{"compound": "cubic Sr2ZrTaO6", "space_group": "Fm-3m", "method": "HSEsol+SOC", "cell volume V (Z = 4) [Å³]": 532.3}
{"compound": "rhombohedral CoPdSi4", "space_group": "R-3m", "method": "PBEsol", "conventional cell volume (hexagonal axes, 36 atoms) [Å³]": 504.9}
{"compound": "1T-palladium diselenide", "method": "r2SCAN", "cell volume (Z = 1) [Å³]": 61.55}
{"compound": "orthorhombic CsTlSiCl5Br", "space_group": "Imm2", "method": "r2SCAN", "conventional cell volume (Z = 2) [Å³]": 517.2}
{"compound": "cubic Cs2TlAgCl6", "space_group": "Fm-3m", "method": "r2SCAN", "conventional cell volume (Z = 4) [Å³]": 1193, "volume per atom [Å³]": 29.83}
{"compound": "orthorhombic BaSc7As4S4", "space_group": "Pmmm", "method": "r2SCAN", "unit cell volume [Å³]": 333.3, "number of formula units Z": 1}
{"compound": "orthorhombic GaIn4As5", "space_group": "Imm2", "method": "PET-OMat-S (machine-learned potential)", "unit-cell volume (20 atoms) [Å³]": 568.4}
{"compound": "trigonal Si4Ge3Sn", "space_group": "P3m1", "method": "PBE", "cell volume V [Å³]": 187.3, "number of formula units Z": 1}